Crystal & Symmetry & System & Theory & Remark & Result \\
\hline
trigonal AlGa2N2Sb & P3m1, trigonal & - & HSE06 & - & lowest optical phonon at the zone centre (negative if imaginary) 41.22 cm⁻¹ \\
monoclinic Bi2RhSr6 & P21/c, monoclinic & - & r2SCAN+rVV10 & - & nearest neighbours (Sr–Rh) 2.88 Å; nearest neighbours (Sr–Bi) 3.40 Å \\
monoclinic PtS6SnTi & Cm, monoclinic & two-dimensional crystal, 2 layers & r2SCAN+rVV10 & - & mean distance to the nearest neighbour 2.417 Å; height between the outermost atoms 8.767 Å; mean spacing of the layers 5.832 Å \\
monoclinic C10H8Dy2N4O14S & C2/c, monoclinic & point defect V_C, site 8f at 0.08 0.48 0.09 & r2SCAN+rVV10 with HSE06 band edges & - & zero phonon line (hole capture at charge -1) 3.29 eV; relaxation energy (hole capture at charge -1) 0.87 eV; mean phonon energy (hole capture at charge -1) 136 meV; classical barrier to nonradiative capture (hole capture at charge -1) 1.68 eV; emission peak if radiative (hole capture at charge -1) 2.42 eV; emission width at 300 K (hole capture at charge -1) 0.81 eV \\
rhombohedral La3S8Tl4Y & R-3m, rhombohedral & - & r2SCAN+rVV10 & - & electron density of states mass 1.4 m_e; effective density of conduction states at 300 K 4.2e+19 per cm³; distance to the next conduction band 0.07 eV; hole mass 0.43 m_e; hole density of states mass 0.45 m_e; effective density of valence states at 300 K 7.5e+18 per cm³ \\
monoclinic FIrSe2 & C2/m, monoclinic & - & r2SCAN & - & energy above hull 34 meV/atom; cohesive energy 4.07 eV/atom; density 8.16 g/cm³; formation energy with spin-orbit coupling -0.801 eV/atom \\
orthorhombic NbSe3 & Cmcm, orthorhombic & - & r2SCAN+rVV10 & - & field gradient Vzz (Nb) 5.88 ×10²¹ V/m²; field gradient's asymmetry (Nb) 0.19; quadrupole coupling size (Nb) 45.5 MHz; highest NQR line (Nb) 7.56 MHz \\
orthorhombic AuCu6Zn5 & Immm, orthorhombic & - & r2SCAN & - & width of hyperbolic range 0.00 eV; mean interband ε2 from 800 to 2500 nm 27 \\
hexagonal CsInS4Y2 & P-6m2, hexagonal & - & r2SCAN+rVV10 & - & formation energy -1.90 eV/atom \\
CdBeSe2 & Pna21 & interstitial Se & r2SCAN with HSE06 band edges & - & unpaired electrons (charge +2) 0.00; unpaired electrons (charge +1) 1; unpaired electrons (charge 0) 0.00; unpaired electrons (charge -2) 0.00 \\
Rb2Hg(HF2)F4 & C2/m & - & r2SCAN & - & electron mass (along b) 37 m_e; electron mass (at 9° from the normal to the ab plane) 37 m_e \\
tetragonal Ca2MgRh2 & P4/mbm, tetragonal & - & r2SCAN & - & mean Bader charge (Ca) 1.28 e; mean Bader charge (Mg) 1.30 e; mean Bader charge (Rh) -1.93 e \\
tetragonal Ag4GeO5 & I4, tetragonal & - & HSE06 & - & calculated band gap 0.55 eV \\
rhombohedral CeCsI6In2 & R3, rhombohedral & - & r2SCAN+U & - & formation energy -1.25 eV/atom \\
orthorhombic In8Mg3Sr3 & Immm, orthorhombic & - & r2SCAN & - & unscreened plasma energy of free electrons 3.64 eV; least unscreened plasma energy over polarisations 2.91 eV; lowest plasmon 11.09 eV; plasmonic quality −ε1/ε2 at 633 nm 0.15; sunlight absorbed by an opaque piece 36 %; daylight through a 10 nm film 16 % \\
TaMoIr2 & I-4m2 & - & HSE06 & without LO-TO splitting & highest zone-center phonon frequency 204 cm-1 \\
TlScS2 & P63/mmc & - & r2SCAN & - & elastic constant (C11) 99.5 GPa; elastic constant (C12) 32.7 GPa; elastic constant (C13) 31.9 GPa; elastic constant (C33) 109 GPa; elastic constant (C44) 26.8 GPa \\
hexagonal FeGa2Hf3Ta3 & P-62m, hexagonal & - & r2SCAN & - & quadrupole coupling size (Ga) 37.9 MHz; highest NQR line (Ga) 19.0 MHz \\
reidite-type HfO4Si & - & at 300 K & r2SCAN & - & frequency below which heat is carried in 100 nm grains (50%) 105 cm-1; frequency below which heat is carried in 100 nm grains (90%) 417 cm-1 \\
monoclinic Rh2Sn3Y2 & C2/m, monoclinic & - & r2SCAN & - & electrons per atom (filled shells, Y 4d) 2.0; band centre from the Fermi level (filled shells, Y 4d) -2.21 eV; electrons per atom (filled shells, Rh 4d) 8.5; band centre from the Fermi level (filled shells, Rh 4d) -2.53 eV; electrons per atom (filled shells, Sn 5s) 1.3; band centre from the Fermi level (filled shells, Sn 5s) -7.99 eV \\
monoclinic Fr3H5K2 & C2/m, monoclinic & - & r2SCAN+rVV10 & - & formation energy -0.24 eV/atom \\
rhombohedral C8H2Mn2O6 & R-3, rhombohedral & - & r2SCAN+rVV10 & without LO-TO splitting & highest zone-center phonon frequency 3194 cm-1 \\
triclinic Bi2MnNa3Se6 & P-1, triclinic & - & r2SCAN+rVV10 shifted to the HSE06 gap & - & refractive index at long wavelengths 3.46; electronic permittivity 12.0; refractive index at 589 nm 3.34; birefringence at long wavelengths 0.520; birefringence at 589 nm 0.716; onset of direct absorption at 1 per μm 0.56 eV \\
monoclinic Sb3Sr3V & C2/m, monoclinic & - & HSE06 & - & volume 35.5 Å³/atom \\